Simulation summary

Within r2SCAN meta-GGA, CuZr2MoN4 (P-6m2) is found to have a theoretical density of 6.72 g/cm^3, an energy above the lowest-energy combination of other phases of 234 meV atom⁻¹, a cohesive energy per atom of 5.99 eV per atom and a DOS at E_F of 0.21 per eV per atom.

Within r2SCAN meta-GGA, monocalcium aluminate (CaAl2O4) (No. 11) is found to have a theoretical density of 3.63 g/cm^3, an energy above the lowest-energy combination of other phases of -11 meV atom⁻¹ and a cohesive energy per atom of 6.27 eV per atom. In the lab, CaAl2O4 (P21/c) shows a density of 2.98 g/cm³.

Zn2TeSe (R3m) was studied in r2SCAN meta-GGA, where its theoretical density equals 5.46 g/cm^3, its energy above the lowest-energy combination of other phases equals 31 meV atom⁻¹ and its cohesive energy per atom equals 2.61 eV per atom.

Within r2SCAN+U, K5CuO2(O2) (P212121) is found to have a theoretical density of 2.34 g/cm^3 and an energy above the lowest-energy combination of other phases of 93 meV atom⁻¹.

Within r2SCAN+rVV10, a-Si14Te30S56 (remark: a learned potential made the glass) is found to have a density (d) of 3.379 g/cm^3, an E of 15.539 GPa, a mean coordination number ⟨r⟩ of 2.370, a mean bond length ⟨d⟩ of 2.324 Å and an energy of formation ΔE_f of -0.193 eV per atom.

Within r2SCAN meta-GGA, Cu5S3 (R-3m) (no spin) is found to have a theoretical density of 5.20 g/cm^3, a cohesive energy per atom of 3.75 eV per atom and a DOS at E_F of 0.283 per eV per atom.

Ba2Mg2Zn2B3As4N3 (No. 150) was studied in r2SCAN meta-GGA, where its theoretical density equals 4.35 g/cm^3, its energy above the lowest-energy combination of other phases equals 81 meV atom⁻¹ and its cohesive energy per atom equals 4.49 eV per atom.

ordered Sn0.25Si0.5Ge0.25 (No. 44) was studied in r2SCAN meta-GGA, where its theoretical density equals 4.275 g/cm^3, its average nearest-neighbor distance equals 2.459 Å, its a-axis length equals 4.053 Å, its b lattice parameter equals 13.43 Å, its c-axis lattice parameter equals 7.065 Å and its mean bond length at the Si site for 4-fold coordination equals 2.453 Å.

Within r2SCAN meta-GGA, Ca2Ir5Ga2 (No. 166) is found to have a theoretical density of 12.56 g/cm^3, an energy above the lowest-energy combination of other phases of 15 meV atom⁻¹, a cohesive energy per atom of 5.62 eV per atom and a DOS at E_F of 0.52 per eV per atom.

Within r2SCAN+U, CrF2 (P21/c) is found to have a theoretical density of 3.81 g/cm^3. Experiment gives it a density of 3.79 g/cm³ (monoclinic).

Within r2SCAN meta-GGA, W76Al18Nb6 metallic glass (remark: a learned potential made the glass) is found to have a density (d) of 15.284 g/cm^3, a mean coordination number ⟨r⟩ of 12.59, a mean bond length ⟨d⟩ of 2.858 Å and an energy of formation ΔE_f of 0.282 eV per atom.

Within r2SCAN+U, Fe10O13(OH)4·4H2O (No. 5) is found to have a theoretical density of 4.18 g/cm^3 and an energy above the lowest-energy combination of other phases of 57 meV atom⁻¹.

silicon ditelluride (SiTe2) (No. 72) was studied in r2SCAN meta-GGA, where its theoretical density equals 4.17 g/cm^3 and its cohesive energy per atom equals 3.15 eV per atom. In the lab, SiTe2 (CdI2 type, P-3m1) shows a density of 4.39 g/cm³ (pycnometry).

Within r2SCAN+rVV10, HgIn2Se3 (No. 12) is found to have a theoretical density of 5.90 g/cm^3, an energy above the lowest-energy combination of other phases of 55 meV atom⁻¹ and a cohesive energy per atom of 2.85 eV per atom.

Within r2SCAN meta-GGA, L12 AgAu3 (Pm-3m) is found to have a theoretical density of 16.64 g/cm^3, an energy above the lowest-energy combination of other phases of -6 meV atom⁻¹, a cohesive energy per atom of 3.34 eV per atom and a DOS at E_F of 0.27 per eV per atom.

calcium polonide (CaPo) (No. 225) was studied in r2SCAN+rVV10, where its theoretical density equals 6.02 g/cm^3, its energy above the lowest-energy combination of other phases equals -429 meV atom⁻¹ and its cohesive energy per atom equals 3.96 eV per atom. Measurements on it find a density of 6.04 g/cm³ (halite type).

Within r2SCAN+rVV10, amorphous 41.8B2O3·34MgO·24.1GeO2 (remark: a learned potential made the glass) is found to have a density (d) of 2.650 g/cm^3, an E of 51.465 GPa, a mean cation coordination number of 3.743, a mean bond length ⟨d⟩ of 1.665 Å and an energy of formation ΔE_f of -2.447 eV per atom.

Within r2SCAN+rVV10, Ba4Bi2Cd2O10(O2) (No. 6) is found to have a theoretical density of 7.23 g/cm^3, an energy above the lowest-energy combination of other phases of 76 meV atom⁻¹ and a cohesive energy per atom of 4.44 eV per atom.

Within r2SCAN+U, Rb2NaTiF6 (No. 71) is found to have a theoretical density of 3.84 g/cm^3.

Within r2SCAN meta-GGA, IrPS (No. 31) is found to have a theoretical density of 9.04 g/cm^3, an energy above the lowest-energy combination of other phases of 36 meV atom⁻¹ and a cohesive energy per atom of 5.34 eV per atom. In experiments on IrPS (pyrite type), the density is 9.4 g/cm³ (298 K, X-ray density).

Within r2SCAN+U, ordered Cu2Br0.5Cl2.5 (No. 59) is found to have a theoretical density of 4.00 g/cm^3.

Pb3BiTe4 (No. 221) was studied in r2SCAN meta-GGA, where its theoretical density equals 8.01 g/cm^3, its energy above the lowest-energy combination of other phases equals 58 meV atom⁻¹, its cohesive energy per atom equals 2.85 eV per atom and its DOS at E_F equals 0.39 per eV per atom.

Fe68Ta18P14 metallic glass was studied in r2SCAN meta-GGA (remark: a learned potential made the glass), where its density (d) equals 9.680 g/cm^3, its mean coordination number ⟨r⟩ equals 12.375, its mean bond length ⟨d⟩ equals 2.640 Å and its energy of formation ΔE_f equals -0.075 eV per atom.

Within r2SCAN meta-GGA, MgBePb2As4 (No. 82) is found to have a theoretical density of 5.936 g/cm^3, an average nearest-neighbor distance of 2.433 Å, an a-axis length of 5.885 Å, a c-axis lattice parameter of 12.07 Å and a mean bond length at the Pb site for 4-fold coordination of 2.728 Å.